Crystal	Symmetry	Theory	Result
AgZn2GaO4	I-42m, #121	PBEsol	heat of formation -1.32 eV/atom
MgInAlTe4	I-4, #82	r2SCAN+rVV10	energy above hull (E_hull) 0.0 meV per atom; atomisation energy per atom 3.25 eV/atom; volumetric mass density 4.79 g cm⁻³; formation energy per atom including spin-orbit coupling -0.642 eV/atom